Calculated properties

When BaAuAl (P213) is calculated with r²SCAN, the permittivity at 633 nm (ε1) is -1.6 and the permittivity at 633 nm (ε2) is 16.
When rhombohedral Sc4PdAg2Al (R-3m) is calculated with r²SCAN, the permittivity at 633 nm (ε1) is -1.0 and the permittivity at 633 nm (ε2) is 12.